According to SG4, ScAuAl (space group P-62c) (+0.8% biaxial strain in the (10-10) plane) has a volume of 18.3 Å^3/atom.